Computed values

When ScTaSi2O8 in I-4m2 is calculated with r2SCAN meta-GGA, the avg. on-site spring constant k of Sc is 268 N/m, the avg. on-site spring constant k of Ta is 485 N/m, the avg. on-site spring constant k of Si is 739 N/m and the avg. on-site spring constant k of O is 329 N/m.

When Ta4AlPb intermetallic in I422 is calculated with DFT-LDA, the N(E) within ~0.2 eV of EF is 0.772 states/eV per atom.

When rhombohedral antimony in R-3m (+1.5% biaxial strain in the (10-10) plane) is calculated with HSE12s, the calculated energy gap is 0.00 eV. Measurements on unstrained Sb (amorphous) find a band gap of 0.1 eV.

When a Sr-on-K substitution in RbKHgTe (rubidium potassium mercury telluride) in F-43m (1 in 8) is calculated with r2SCAN+D3(BJ) (remark: doubtful), the total spin magnetic moment of the cell is 0.000 μB and the max. atomic spin moment ms is 0.000 μB.

We ran r2SCAN meta-GGA on MgCu2Si (magnesium copper silicide) in Cmcm and found that its imaginary part of the interband dielectric function at 3 eV is 11 and its imaginary part of the interband dielectric function at 5 eV is 6.2.

When Na6(PO4)2·H2O in C2/c is calculated with r2SCAN+rVV10, the net magnetization is 0.00 Bohr magnetons per atom.

We ran r2SCAN meta-GGA on Ca2Ru2B2C in C2/m and found that its principal EFG component Vzz at the C site is -2.59 ×10²¹ V/m² and its asymmetry parameter η of the C EFG tensor is 0.58.

When La2MgNi2 in P4/mbm is calculated with r2SCAN meta-GGA, the electron-phonon coupling strength is 0.64, the share of the total EPC constant due to the three lowest-frequency phonon branches is 18 %, the critical temperature for superconductivity is 2.0 K, the Tc^aniso is 2.0 K, the McMillan Tc is 2.2 K and the critical temperature Tc estimated with the Allen–Dynes equation is 2.2 K.

We ran DFT-LDA on the (001) surface of CaNiSi2 (calcium nickel silicide) in Cmcm (3.9 Å film) (remark: doubtful: it includes the strain energy of another functional's geometry) and found that its surface energy σ is 1.60 J m⁻².

We ran r2SCAN meta-GGA on LaYPd intermetallic in P21/c and found that its Bader volume averaged over La sites is 28.5 Å3, its Bader volume averaged over Y sites is 25.0 Å3 and its Bader volume averaged over Pd sites is 32.2 Å3.

When a barium monosilicide electrode on hafnium silicate is calculated with r2SCAN with HSE06 band edges (remark: a learned potential made the glass; doubtful), the hole barrier height is 5.14 eV.

We ran r2SCAN meta-GGA on Zn2BeO3 in Imm2 (at 600 K) and found that its median free path ℓ of the phonons that carry heat is 28 nm, its median group velocity of heat-carrying phonons is 3.3 km/s and its τ_median of heat-conducting phonons is 7.3 ps.

When Al5N4P in I-4m2 is calculated with r2SCAN-L, the mean atomic volume is 11.9 A^3/atom.

When the (110) surface of TaV5W4 intermetallic in P4/mmm (8.7 Å film) is calculated with DFT (PBEsol), the work function φ is 4.85 eV.

When C3H6N8 in P-1 (+2% biaxial strain in the (001) plane, other dimensions held) is calculated with HSE06+BSE, the electron–hole binding energy of the lowest direct excitonic state is 1.234 eV, the lowest dipole-allowed exciton energy is 4.154 eV and the n at 589 nm including e–h interaction is 1.895.

When bismuth scandate (BiScO3) in Pcca is calculated with r2SCAN meta-GGA, the 6s orbital population per Bi atom (occupied states) is 1.7, the bismuth 6s band centre (filled states only, valence band top at zero) is -8.24 eV, the 6p orbital population per Bi atom (occupied states) is 1.4, the bismuth 6p band centre (filled states only, valence band top at zero) is -3.59 eV, the 3d orbital population per Sc atom (occupied states) is 1.2 and the scandium 3d band centre (filled states only, valence band top at zero) is -2.46 eV.

When KNa2UF6 (potassium sodium uranium fluoride) in R3 is calculated with r2SCAN+U, the net magnetization is 0.30 Bohr magnetons per atom.

When C16H32O4 in P-1 is calculated with r2SCAN+rVV10, the Bader volume averaged over C sites is 8.3 Å3, the Bader volume averaged over H sites is 6.8 Å3 and the Bader volume averaged over O sites is 13.3 Å3.

When Ba5Ga6F2 (barium gallium fluoride) in P-3c1 is calculated with r2SCAN meta-GGA, the electron effective mass mn* (density of states) is 2.3 m_e, the conduction band effective density of states Nc at room temperature is 8.9e+19 cm^-3, the gap to the next-higher conduction band is 0.00 eV, the valence-band hole effective mass is 0.85 m_e, the mh* (DOS) is 0.85 m_e and the effective valence band density of states (300 K) is 2e+19 cm^-3.

When NbAl3 in Pm-3m is calculated with DFT (PBEsol), the N(E) within ~0.2 eV of EF is 0.548 states/eV per atom and the avg. Fermi velocity vF is 5.316 10⁵ m/s.

When Ba3Ge2Sb2 in Immm is calculated with r2SCAN+rVV10, the avg. Im ε_inter for λ from 800 to 2500 nm is 15.

When CdI2-type iron(II) bromide in P-3m1 (spins up-up-down) is calculated with HSE06 hybrid DFT (remark: doubtful: the run may have ended in a false, metastable or unconverged electronic or spin state), the N(E) within ~0.4 eV of EF is 0.709 states/eV per atom, the spin polarization ratio near the Fermi energy is -14.75 % and the ΔE vs. the FM-start solution is 103.3 meV per Fe atom.

When Ba2Zn(BO3)2 in C2/m is calculated with r2SCAN meta-GGA, the bulk modulus B0 is 85 GPa.

When FeCrO3 (iron chromium oxide) in R-3 is calculated with r2SCAN+U, the me* in the ab plane is 4.1 m_e and the electron effective mass me* along the c direction is 4.8 m_e.

We ran r2SCAN+U on Cu3Co3Te2O12 in R-3 and found that its mass per unit volume is 6.14 g cm⁻³ and its E_compound − E_competing phases is -6 meV/atom.

When C30H18N6 in P-1 is calculated with r2SCAN + spin-orbit coupling, the valence-band spin splitting Δv is 0.00 meV, the spin-splitting parameter α of the valence band is 0.00 eV Å, the conduction band spin-splitting energy is 0.00 meV and the spin-splitting strength α in the conduction band is 0.00 eV Å.

When ZrWAg intermetallic in P4/nmm is calculated with SG4, the mean atomic volume is 17.8 A^3/atom.

We ran r2SCAN+U on NiCoMnF6 (nickel cobalt manganese fluoride) in P42nm and found that its per-axis rms displacement of Ni atoms from equilibrium at 298 K is 0.079 Å, its per-axis rms displacement of Co atoms from equilibrium at 298 K is 0.081 Å, its per-axis rms displacement of Mn atoms from equilibrium at 298 K is 0.087 Å and its per-axis rms displacement of F atoms from equilibrium at 298 K is 0.109 Å.

We ran r2SCAN+rVV10 on YGaTe3 (yttrium gallium telluride) in Ama2 (remark: elastically unstable) and found that its mass per unit volume is 5.04 g cm⁻³.

We ran r2SCAN meta-GGA on Sr2Cu4ZnGa3 in P-4m2 and found that its R(450 nm) is 65 %, its R(550 nm) is 72 %, its R(633 nm) is 69 % and its R(650 nm) is 69 %.

We ran r2SCAN with HSE06's shift on a-AlMgOxNy (Al:Mg = 68:32, O:N = 83:17) (remark: a learned potential made the glass) and found that its calculated Tauc optical gap is 4.321 eV and its n at 633 nm is 1.729.

When CdI2-type platinum dioxide is calculated with r2SCAN+rVV10, the electron effective mass mn* (density of states) is 3.3 m_e, the conduction band effective density of states Nc at room temperature is 1.5e+20 cm^-3, the gap to the next-higher conduction band is 1.31 eV, the valence-band hole effective mass is 2.5 m_e, the mh* (DOS) is 10 m_e and the effective valence band density of states (300 K) is 8.2e+20 cm^-3.